Calculated properties

DFT-r2SCAN gives rhombohedral La$_2$NCl (#166) an E$_{hull}$ of 0.0 meV per atom, an energy of cohesion of 5.34 eV/atom, a DOS at the Fermi level of 0.26 per eV per atom, a γ$_{bare}$ of 2.44 mJ/(mol K²) and a mass per unit volume of 6.17 g/cm³.
DFT-r2SCAN gives monoclinic CaSbF$_5$ (#14) a S$_{vib}$(50 K) of 20.3 J/(mol K), a S$_{vib}$(100 K) of 60.2 J/(mol K), a S$_{vib}$(200 K) of 135.8 J/(mol K), a S$_{vib}$(298 K) of 193.2 J/(mol K), a S$_{vib}$(600 K) of 306.6 J/(mol K) and a S$_{vib}$(1000 K) of 393.4 J/(mol K).